First-principles data

crystal  symmetry  method  result
NbCoPdSi2  I-4m2  PET-OMat-S (machine-learned potential)  unit cell volume 141.1 Å³; number of formula units Z 2
TaIrAl  Imma  r2SCAN meta-GGA  unit cell volume 183.3 Å³; number of formula units Z 4
La2CuSn4  Pm  DFT (PBEsol)  unit cell volume 180.2 Å³; number of atoms in the cell 7; volume per atom 25.74 Å³
Fr5CuO2Te  P4/mmm  r²SCAN+D3(BJ)-ATM  unit cell volume 356.0 Å³; number of atoms in the cell 9